Calculations on SiSeS (I212121) with LDA yield an energy of mixing from SiS2 and SiSe2 in the I-42d structure of 5.785 meV/atom.